First-principles data

* LaRhGa (P6₃/mmc), (11-20) face, slab thickness = 4.4 Å: HSE06 (remark: doubtful) density of states within about 0.2 eV of the Fermi level 0.506 states/eV per atom
* Ba2CoAuN (P4/mmm), +1% biaxial strain in the (001) plane: rSCAN density of states within about 0.2 eV of the Fermi level 0.459 states/eV per atom
* fluorite-type PtSn2 (Fm-3m), +1% biaxial strain in the (111) plane: OFR2 density of states within about 0.2 eV of the Fermi level 0.342 states/eV per atom, mean Fermi velocity 8.744 10⁵ m/s, energy relative to the unstrained cell 2.019 meV/atom, mean in-plane stress, positive in tension 1.419 GPa
* CuZn₆ (Fm-3m): TM density of states within about 0.2 eV of the Fermi level 0.305 states/eV per atom
* HfTiMnAu (P4mm): r²SCAN density of states within about 0.2 eV of the Fermi level 0.748 states/eV per atom, mean Fermi velocity 3.443 10⁵ m/s
* Ta4WC5 (C2/m), (100) surface, 4.5 Å film: vdW-DF-cx (remark: doubtful) density of states within about 0.2 eV of the Fermi level 0.488 states/eV per atom
* In4PSb3 (R3m), on the lattice of Ga4PSb3: rSCAN density of states within about 0.2 eV of the Fermi level 0.026 states/eV per atom
* SrCaPt4Sb4 (P4mm), +3% biaxial strain in the (001) plane: WC (remark: doubtful) density of states within about 0.2 eV of the Fermi level 0.514 states/eV per atom
* ScPt₃Ga₃ (R-3), (0001) face, slab thickness = 11.7 Å: optPBE-vdW density of states within about 0.2 eV of the Fermi level 0.290 states/eV per atom
* HfW₂TiO₈ (Immm), (001) face, slab thickness = 6.9 Å: BEEF-vdW density of states within about 0.2 eV of the Fermi level 0.369 states/eV per atom
* PtGe (P4/nmm): TM density of states within about 0.2 eV of the Fermi level 0.152 states/eV per atom
* La₃NiAl₃Ge₂ (P-62m): PBEsol density of states within about 0.2 eV of the Fermi level 0.557 states/eV per atom
* PdAu5In2 (Pmm2): PBEsol density of states within about 0.2 eV of the Fermi level 0.315 states/eV per atom
* La₃FeC₃ (Cmcm), (110) face, slab thickness = 13.4 Å: BLYP density of states within about 0.2 eV of the Fermi level 0.622 states/eV per atom, spin polarisation near the Fermi level -7.65 %, largest spin moment on one atom 0.804 μB
* HfNb₂Si₂ (P4/mbm): WC density of states within about 0.2 eV of the Fermi level 0.226 states/eV per atom
* TaCu₂ (Fd-3m): revTPSS density of states within about 0.2 eV of the Fermi level 1.734 states/eV per atom
* YZr₂Rh₃ (P4/mmm): HSE06 (remark: doubtful) density of states within about 0.2 eV of the Fermi level 0.618 states/eV per atom
* Ti₃Pd₅ (P4/mmm), +1.2% [100] uniaxial strain: AM05 density of states within about 0.2 eV of the Fermi level 0.710 states/eV per atom
* Mg3RhCu2 (P4/mmm): optB88-vdW density of states within about 0.2 eV of the Fermi level 0.337 states/eV per atom
* Mg₂La₂Pd (I4/mmm): r²SCAN (remark: doubtful) density of states within about 0.2 eV of the Fermi level 0.744 states/eV per atom
* Sc₃Pd₂Ni (P4/mmm), -3% strain along [110], no Poisson relaxation: HSE06 density of states within about 0.2 eV of the Fermi level 0.475 states/eV per atom, uniaxial stress, positive in tension -5.920 GPa
* V₄CN₃ (Cmm2), fixed Ta₄CN₃ cell: r²SCAN density of states within about 0.2 eV of the Fermi level 0.754 states/eV per atom
* 1T-TiS₂, [1-100]–[11-20] shear strain: +4.5%: v2-sregTM density of states within about 0.2 eV of the Fermi level 0.103 states/eV per atom
* Cu2HfP2 (P-3m1), (10-11) surface, 8.6 Å film: r2SCAN+SOC density of states within about 0.2 eV of the Fermi level 0.403 states/eV per atom